Simulation summary

r2SCAN run on Ti2IrPdGa2 in P-6m2, No. 187, 193Ir Mössbauer spectroscopy finished: δIS (Ir, rel. to Ir metal) = 0.64 mm/s
r2SCAN run on La4IrSi in P2_1/m, No. 11, 193Ir Mössbauer spectroscopy finished: δIS (Ir, rel. to Ir metal) = 2.86 mm/s